Calculated properties

r²SCAN run on monoclinic CaPt2InSn (P21/m) finished: convex hull distance ΔE_hull = 41 meV atom⁻¹, cohesive energy Ec = 4.63 eV atom⁻¹, D(EF) = 0.43 per eV per atom, bare electronic specific heat coefficient γ = 5.05 mJ/(mol K²), ρ = 9.78 g/cm^3, ΔHf (incl. SOC) = -0.779 eV atom⁻¹
r²SCAN run on tetragonal FePdPtAu (P4mm) finished: convex hull distance ΔE_hull = 43 meV atom⁻¹, cohesive energy Ec = 4.65 eV atom⁻¹, D(EF) = 0.46 per eV per atom, bare electronic specific heat coefficient γ = 4.32 mJ/(mol K²), ρ = 15.15 g/cm^3, ΔHf (incl. SOC) = -0.174 eV atom⁻¹
r2SCAN+rVV10 run on Se2S (P1) finished: Cv (T = 50 K) = 31.8 J/(mol K), Cv (T = 100 K) = 48.9 J/(mol K), Cv (T = 200 K) = 64.2 J/(mol K), Cv (T = 298 K) = 69.6 J/(mol K), Cv (T = 600 K) = 73.5 J/(mol K), Cv (T = 1000 K) = 74.4 J/(mol K)
r²SCAN run on cubic HfNi4Pt (F-43m) finished: convex hull distance ΔE_hull = 0.0 meV atom⁻¹, cohesive energy Ec = 5.63 eV atom⁻¹, D(EF) = 0.63 per eV per atom, bare electronic specific heat coefficient γ = 8.82 mJ/(mol K²), ρ = 13.4 g/cm^3, ΔHf (incl. SOC) = -0.516 eV atom⁻¹
r²SCAN run on CaY5Au6 (Cmmm) finished: convex hull distance ΔE_hull = 35 meV atom⁻¹, cohesive energy Ec = 4.51 eV atom⁻¹, D(EF) = 0.54 per eV per atom, bare electronic specific heat coefficient γ = 15.4 mJ/(mol K²), ρ = 9.99 g/cm^3, ΔHf (incl. SOC) = -0.933 eV atom⁻¹
r2SCAN+U run on triclinic BiMnO(PO4) (P-1) finished: Cv (T = 50 K) = 29.6 J/(mol K), Cv (T = 100 K) = 68.0 J/(mol K), Cv (T = 200 K) = 116.0 J/(mol K), Cv (T = 298 K) = 143.2 J/(mol K), Cv (T = 600 K) = 178.4 J/(mol K), Cv (T = 1000 K) = 191.2 J/(mol K)
r²SCAN run on Mo5NiRh6 (Immm) finished: convex hull distance ΔE_hull = 53 meV atom⁻¹, cohesive energy Ec = 5.60 eV atom⁻¹, D(EF) = 0.64 per eV per atom, bare electronic specific heat coefficient γ = 18.2 mJ/(mol K²), ρ = 11.32 g/cm^3
r²SCAN run on filled skutterudite TbRu4P12 finished: convex hull distance ΔE_hull = 42 meV atom⁻¹, D(EF) = 0.24 per eV per atom, bare electronic specific heat coefficient γ = 9.7 mJ/(mol K²), ρ = 5.95 g/cm^3
r2SCAN+U run on monoclinic CaVF4 (C2/c) finished: S_vib(50 K) = 7.2 J/(mol K), S_vib(100 K) = 33.0 J/(mol K), S_vib(200 K) = 92.4 J/(mol K), S_vib(298 K) = 140.4 J/(mol K), S_vib(600 K) = 236.4 J/(mol K), S_vib(1000 K) = 311.4 J/(mol K)
PBEsol+DMFT run on HfMo2NbN4 (Pmm2) finished: linear specific heat coefficient γ = 7.776 mJ/(mol K²)
r²SCAN run on monoclinic Hf2Te (C2/m) finished: convex hull distance ΔE_hull = 18 meV atom⁻¹, cohesive energy Ec = 5.56 eV atom⁻¹, D(EF) = 0.59 per eV per atom, bare electronic specific heat coefficient γ = 4.20 mJ/(mol K²), ρ = 11.15 g/cm^3, ΔHf (incl. SOC) = -0.559 eV atom⁻¹
r²SCAN run on γ-MnS (P63mc) finished: S_vib(50 K) = 7.8 J/(mol K), S_vib(100 K) = 21.2 J/(mol K), S_vib(200 K) = 45.0 J/(mol K), S_vib(298 K) = 62.2 J/(mol K), S_vib(600 K) = 95.4 J/(mol K), S_vib(1000 K) = 120.4 J/(mol K); vs experiment: MnS (cubic): standard entropy = 78.2 J/(mol K)
r²SCAN run on Sr3Mg2Ag4 (C2/m) finished: convex hull distance ΔE_hull = 14 meV atom⁻¹, cohesive energy Ec = 2.49 eV atom⁻¹, D(EF) = 0.54 per eV per atom, bare electronic specific heat coefficient γ = 11.34 mJ/(mol K²), ρ = 4.89 g/cm^3
r²SCAN run on hexagonal YCuZn (P-62m) finished: convex hull distance ΔE_hull = 8 meV atom⁻¹, cohesive energy Ec = 3.50 eV atom⁻¹, D(EF) = 0.60 per eV per atom, bare electronic specific heat coefficient γ = 4.23 mJ/(mol K²), ρ = 6.50 g/cm^3
r²SCAN run on orthorhombic Eu3Mg5Ge5 (Pnma) finished: convex hull distance ΔE_hull = 0.0 meV atom⁻¹, cohesive energy Ec = 3.24 eV atom⁻¹, D(EF) = 0.17 per eV per atom, bare electronic specific heat coefficient γ = 5.3 mJ/(mol K²), ρ = 5.26 g/cm^3
r²SCAN run on tetragonal V4WRu (P4/mmm) finished: convex hull distance ΔE_hull = 15 meV atom⁻¹, cohesive energy Ec = 5.74 eV atom⁻¹, D(EF) = 0.55 per eV per atom, bare electronic specific heat coefficient γ = 7.74 mJ/(mol K²), ρ = 9.94 g/cm^3, ΔHf (incl. SOC) = -0.243 eV atom⁻¹
PBEsol+DMFT run on tetragonal LuCoPO (P4/nmm), +1.5% biaxial strain in the (001) plane, other dimensions held finished: linear specific heat coefficient γ = 8.864 mJ/(mol K²)
PBEsol+DMFT run on trigonal RuRhCoAl (11-20) (P3m1), 4.1 Å film finished: linear specific heat coefficient γ = 67.52 mJ/(mol K²)
PBEsol+DMFT run on orthorhombic La2CoIr5Rh4 (Immm) finished: linear specific heat coefficient γ = 48.85 mJ/(mol K²)
r2SCAN+rVV10 run on amorphous As50Ge20Te30 (remark: a learned potential made the glass) finished: vibrational entropy at 300 K = 4.97 k_B per atom, ZPE = 25.3 meV atom⁻¹
r²SCAN run on orthorhombic LaMgAuGa2 (Imm2) finished: convex hull distance ΔE_hull = 40 meV atom⁻¹, cohesive energy Ec = 3.64 eV atom⁻¹, D(EF) = 0.41 per eV per atom, bare electronic specific heat coefficient γ = 4.75 mJ/(mol K²), ρ = 7.72 g/cm^3, ΔHf (incl. SOC) = -0.709 eV atom⁻¹
r2SCAN+rVV10 run on a-Si0.68Ca0.32O1.68 (remark: a learned potential made the glass) finished: vibrational entropy at 300 K = 1.95 k_B per atom, ZPE = 92.6 meV atom⁻¹
r²SCAN run on SrMgAg4In2 (R-3m) finished: convex hull distance ΔE_hull = 83 meV atom⁻¹, cohesive energy Ec = 2.69 eV atom⁻¹, D(EF) = 0.35 per eV per atom, bare electronic specific heat coefficient γ = 6.64 mJ/(mol K²), ρ = 7.20 g/cm^3
r2SCAN+rVV10 run on tetragonal Y3Te4 (I4/mmm) finished: convex hull distance ΔE_hull = 44 meV atom⁻¹, cohesive energy Ec = 4.93 eV atom⁻¹, D(EF) = 0.29 per eV per atom, bare electronic specific heat coefficient γ = 4.76 mJ/(mol K²), ρ = 5.70 g/cm^3, ΔHf (incl. SOC) = -1.629 eV atom⁻¹